First-principles data

compound	space group	theory	conventional cell volume [Å³]	number of atoms in the cell	volume per atom [Å³]
ReOs7	P-6m2, No. 187	LDA	109.0	8	13.63